Calculated properties

compound; space group; theory; result
orthorhombic Sr₃LaV₂O₈; Amm2, no. 38; r2SCAN+U; "electron density of states mass 8.3 m_e; effective density of conduction states at 300 K 6e+20 per cm³; distance to the next conduction band of its spin 0.00 eV; hole mass 3.1 m_e; hole density of states mass 5.9 m_e; effective density of valence states at 300 K 3.6e+20 per cm³"
cubic potassium magnesium chloride; -; r²SCAN; "electron density of states mass 0.39 m_e; effective density of conduction states at 300 K 6e+18 per cm³; distance to the next conduction band 0.84 eV; hole mass 1.8 m_e; hole density of states mass 7.2 m_e; effective density of valence states at 300 K 4.8e+20 per cm³"
calcite-type cobalt carbonate; -; r2SCAN+U; "electron density of states mass 2.8 m_e; effective density of conduction states at 300 K 1.2e+20 per cm³; distance to the next conduction band of its spin 1.28 eV; hole mass 3.0 m_e; hole density of states mass 8.2 m_e; effective density of valence states at 300 K 5.9e+20 per cm³"
rhombohedral Cs₂CeW₃O₁₂; R-3m, no. 166; r²SCAN; "electron density of states mass 14 m_e; effective density of conduction states at 300 K 1.4e+21 per cm³; distance to the next conduction band 0.00 eV; hole mass 2.4 m_e; hole density of states mass 2.7 m_e; effective density of valence states at 300 K 1.1e+20 per cm³"
orthorhombic magnesium selenate; Cmcm, no. 63; r²SCAN; "electron density of states mass 0.53 m_e; effective density of conduction states at 300 K 9.6e+18 per cm³; distance to the next conduction band 1.23 eV; hole mass 2.4 m_e; hole density of states mass 3.2 m_e; effective density of valence states at 300 K 1.4e+20 per cm³"
monoclinic Li₃BiI₆; C2, no. 5; r2SCAN+rVV10; "electron density of states mass 2.7 m_e; effective density of conduction states at 300 K 1.1e+20 per cm³; distance to the next conduction band 0.21 eV; hole mass 1.1 m_e; hole density of states mass 2.4 m_e; effective density of valence states at 300 K 9.1e+19 per cm³"
cubic IrPS; P2₁3, no. 198; r²SCAN; "electron density of states mass 0.57 m_e; effective density of conduction states at 300 K 1.1e+19 per cm³; distance to the next conduction band 0.70 eV; hole mass 0.66 m_e; hole density of states mass 3.3 m_e; effective density of valence states at 300 K 1.5e+20 per cm³"
monoclinic NaTl₂WF₆; C2/m, no. 12; r2SCAN+U; "electron density of states mass 0.52 m_e; effective density of conduction states at 300 K 9.5e+18 per cm³; distance to the next conduction band of its spin 1.18 eV; distance to the conduction bottom of the other spin 0.15 eV; hole mass 12 m_e; hole density of states mass 15 m_e"
Na3PtPu3S8; R-3m; r²SCAN; "electron density of states mass 0.88 m_e; effective density of conduction states at 300 K 2.1e+19 per cm³; distance to the next conduction band of its spin 0.80 eV; distance to the conduction bottom of the other spin 0.12 eV; hole density of states mass 21 m_e; effective density of valence states at 300 K 2.5e+21 per cm³"
Na2ZnSnO4; P2/m; r²SCAN; "electron density of states mass 0.33 m_e; effective density of conduction states at 300 K 4.7e+18 per cm³; distance to the next conduction band 3.58 eV; hole mass 2.3 m_e; hole density of states mass 7.0 m_e; effective density of valence states at 300 K 4.6e+20 per cm³"
InCr5Se8; Cm; r²SCAN; "electron density of states mass 1.5 m_e; effective density of conduction states at 300 K 4.5e+19 per cm³; distance to the next conduction band of its spin 0.04 eV; distance to the conduction bottom of the other spin 0.69 eV; hole mass 1.5 m_e; hole density of states mass 2.0 m_e"
Ra2HgO2I2; C2/m; r2SCAN+rVV10; "electron density of states mass 0.39 m_e; effective density of conduction states at 300 K 6.2e+18 per cm³; distance to the next conduction band 1.46 eV; hole mass 2.5 m_e; hole density of states mass 4.4 m_e; effective density of valence states at 300 K 2.3e+20 per cm³"
orthorhombic LaTmS₃; Pnma, no. 62; r²SCAN; "electron density of states mass 0.47 m_e; effective density of conduction states at 300 K 8.2e+18 per cm³; distance to the next conduction band 0.13 eV; hole mass 1.5 m_e; hole density of states mass 1.4 m_e; effective density of valence states at 300 K 4.1e+19 per cm³"
monoclinic C₈H₆F₈N₄O₈; P2₁/c, no. 14; r2SCAN+rVV10; "electron density of states mass 12 m_e; effective density of conduction states at 300 K 1.1e+21 per cm³; distance to the next conduction band 0.00 eV; hole mass 8.1 m_e; hole density of states mass 17 m_e; effective density of valence states at 300 K 1.8e+21 per cm³"
orthorhombic Ba₇TiN₆; Pbcn, no. 60; r²SCAN; "electron density of states mass 1.0 m_e; effective density of conduction states at 300 K 2.6e+19 per cm³; distance to the next conduction band 0.06 eV; hole mass 3.5 m_e; hole density of states mass 3.9 m_e; effective density of valence states at 300 K 1.9e+20 per cm³"
InGaO₃ II; -; r²SCAN; "electron density of states mass 0.23 m_e; effective density of conduction states at 300 K 2.7e+18 per cm³; distance to the next conduction band 1.92 eV; hole mass 2.6 m_e; hole density of states mass 7.8 m_e; effective density of valence states at 300 K 5.4e+20 per cm³"